Calculated properties

Q: What does DFT-r2SCAN give for La2Cu2O5 (Pbam)?
A: The n(La 5d) per atom summed over filled states is 1.2, the mean energy of the filled lanthanum 5d states measured from the valence band edge is -3.68 eV, the n(La 4f) per atom summed over filled states is 0.2, the mean energy of the filled lanthanum 4f states measured from the valence band edge is -2.61 eV, the n(Cu 3d) per atom summed over filled states is 9.2 and the mean energy of the filled copper 3d states measured from the valence band edge is -2.64 eV.

Q: What does DFT-r2SCAN give for RhCuAl2 (Cmme)?
A: The intensity reflection coefficient at 450 nm is 50 %, the intensity reflection coefficient at 550 nm is 54 %, the intensity reflection coefficient at 633 nm is 55 % and the intensity reflection coefficient at 650 nm is 55 %.

Q: What does DFT-r2SCAN give for Ca3GaAlSi2 (Imm2)?
A: The n(Si 3p) per atom summed over filled states is 3.7 and the normalized first moment of the occupied Si 3p projected density of states about E_F is -2.27 eV.

Q: What does DFT-r2SCAN give for Ni2Cu2Al3 (I4mm)?
A: The volumetric mass density is 6.401 g/cm3, the mean NN distance is 2.478 Å, the a-axis length is 2.921 Å, the lattice parameter c is 19.79 Å and the average distance from the Ni site to its 8 nearest neighbors is 2.475 Å.

Q: What does r2SCAN+rVV10 give for La5RhBi2 (Pnma)?
A: The energy above the convex hull is 0.0 meV/atom, the cohesion energy is 4.92 eV atom⁻¹, the volumetric mass density is 7.90 g/cm3 and the heat of formation with spin-orbit effects included is -0.903 eV atom⁻¹.

Task: estimate the DFT-r2SCAN result for Pd8InBi2 (Immm).
Answer: ε_1 at 633 nm -8.7 and imaginary permittivity ε″ at 633 nm 19

Task: estimate the DFT-PBEsol result for CsRb2YI6 (R3).
Answer: C33 8.63 GPa, C44 3.91 GPa, Hill-averaged Poisson ratio 0.369, longitudinal sound velocity v_l (polycrystalline) 1.861 km/s, v_t (polycrystal) 0.849 km/s and θ_D from elastic constants 76.37 K

Q: What does DFT-r2SCAN give for ZrTiInN (P-3m1)?
A: The abs(C_Q) for Ti is 10.7 MHz, the highest Ti NQR frequency is 2.30 MHz, the principal component of the electric field gradient at the indium site is -24.1 ×10²¹ V/m², the electric field gradient asymmetry η at the indium nucleus is 0.00, the abs(C_Q) for In is 450 MHz and the highest In NQR frequency is 74.9 MHz.

Q: What does DFT-PBEsol give for TaRuCoGa (F-43m) (+2% biaxial strain in the (111) plane)?
A: The μ_orb of the most magnetic element is 0.039 μB, the elastic strain energy is 13.50 meV/atom and the avg. in-plane stress (+ = tension) is 7.913 GPa.

Task: estimate the DFT-r2SCAN result for WC-type MoC.
Answer: θ_D from elastic constants 816.3 K
Experimentally, MoC (phase not stated) has a Debye temperature of 620 K.

Task: estimate the DFT-r2SCAN result for PdPt5Zn6 (P2/m).
Answer: n(Pd 4d) per atom summed over filled states 9.5, normalized first moment of the occupied Pd 4d projected density of states about E_F -3.18 eV, n(Pt 5d) per atom summed over filled states 9.3, normalized first moment of the occupied Pt 5d projected density of states about E_F -3.40 eV, n(Zn 3d) per atom summed over filled states 10 and normalized first moment of the occupied Zn 3d projected density of states about E_F -7.43 eV

Q: What does DFT-r2SCAN give for Mg2RhIn (P4/mmm)?
A: The E_form is -0.4 eV atom⁻¹.

Q: What does DFT-r2SCAN give for La6Sb4O12Te3 (Fd-3m)?
A: The modulus of elasticity in shear is 37.0 GPa, the tensile modulus is 96.8 GPa, the Poisson's ratio (μ) is 0.31, the volumetric mass density is 6.47 g/cm3, the bulk modulus is 84.5 GPa and the A^U is 0.02.

Task: estimate the r2SCAN+U result for Gd4U2O11 (C2).
Answer: shortest U–O bond length 2.15 Å and shortest Gd–O bond length 2.27 Å

Task: estimate the DFT-r2SCAN result for Sr3Ta6Si4O26 (P-62m).
Answer: mean onsite force constant of the strontium atoms 57 N/m, mean onsite force constant of the tantalum atoms 519 N/m, mean onsite force constant of the silicon atoms 754 N/m and mean onsite force constant of the oxygen atoms 283 N/m

Task: estimate the r2SCAN+U result for HfV2O6 (Pbcn).
Answer: net magnetization 0.2 Bohr magnetons per atom

Task: estimate the DFT-r2SCAN result for Sr2Pt4ZnAl3 (P-4m2).
Answer: density of states at the Fermi level 0.40 per eV per atom

Task: estimate the DFT-r2SCAN result for Ta3W13 (Amm2).
Answer: n(Ta 5d) per atom summed over filled states 4.0, normalized first moment of the occupied Ta 5d projected density of states about E_F -2.57 eV, n(W 5d) per atom summed over filled states 4.9 and normalized first moment of the occupied W 5d projected density of states about E_F -2.86 eV

Task: estimate the DFT-r2SCAN result for Ni5InAl4 (P4/mmm).
Answer: average volume per atom 12 A^3/atom

Q: What does r2SCAN+rVV10 give for the (0001) surface plane of BiInS2 (R-3m) (Bi termination above S)?
A: The WF is 3.0 eV.

Task: estimate the DFT-r2SCAN result for TaV2Sn (Ama2).
Answer: shortest V–V bond length 2.53 Å, shortest Ta–V bond length 2.54 Å and shortest V–Sn bond length 2.81 Å

Task: estimate the DFT-r2SCAN result for CuMg2GaS4 (I-42m) (at 300 K).
Answer: phonon thermal conductivity in the a direction inside one 100 nm grain 3.7 W m⁻¹ K⁻¹, single-grain lattice thermal conductivity κ_l (b axis, 100 nm grain) 3.7 W m⁻¹ K⁻¹ and grain-interior phonon thermal conductivity parallel to c at 100 nm grain size 2.6 W m⁻¹ K⁻¹

Task: estimate the r2SCAN+rVV10 result for SrMg5Bi4 (P-3m1) (remark: without LO-TO splitting).
Answer: top zone-centre optical mode 239 cm-1

Q: What does r2SCAN with HSE06 band edges give for the F_O defect in Tm2Ti2O7 (Fd-3m) (site 48f at 0.42 0.12 0.12, in the growth that favours it most) (remark: further charges may be stable)?
A: The formation energy with the Fermi level at midgap is -0.77 eV.

Q: What does r2SCAN+rVV10 give for Cs2AuTaSe4 (Fddd)?
A: The shortest Ta–Se bond length is 2.42 Å, the shortest Au–Se bond length is 2.61 Å and the shortest Cs–Se bond length is 3.59 Å.

Task: estimate the DFT-r2SCAN result for the (111) surface plane of Mg3Al2 (P4132).
Answer: WF 3.7 eV

Task: estimate the DFT-r2SCAN result for Ge3N2 (R-3m).
Answer: DOS within ~0.2 eV of E_F 0.215 states/eV per atom

Q: What does r2SCAN+rVV10 give for PbCe4S8 (C2/m)?
A: The Pb 6s projected DOS at the Fermi level (states/eV per Pb atom) is 0.009, the Pb 6p projected DOS at the Fermi level (states/eV per Pb atom) is 0.020, the Ce 5d projected DOS at the Fermi level (states/eV per Ce atom) is 0.012, the Ce 4f projected DOS at the Fermi level (states/eV per Ce atom) is 5.10 and the S 3p projected DOS at the Fermi level (states/eV per S atom) is 0.015.

Task: estimate the r2SCAN+rVV10 result for Rb2W3O9(TeO3) (P31c).
Answer: E_form -2.2 eV atom⁻¹

Q: What does r2SCAN+rVV10 give for K2ReCl4F2 (I4/mmm)?
A: The principal component of the electric field gradient at the potassium site is -0.34 ×10²¹ V/m², the electric field gradient asymmetry η at the potassium nucleus is 0.00, the abs(C_Q) for K is 0.489 MHz, the highest K NQR frequency is 0.244 MHz, the principal component of the electric field gradient at the rhenium site is -21.1 ×10²¹ V/m² and the electric field gradient asymmetry η at the rhenium nucleus is 0.00.

Task: estimate the DFT-HSE06 result for NbNi7 (Fm-3m) (remark: doubtful: it includes the strain energy of another functional's geometry).
Answer: E_form 0.0 eV atom⁻¹

Q: What does DFT-PBEsol give for PtCo3Si8 (Cmmm)?
A: The average volume per atom is 13 A^3/atom.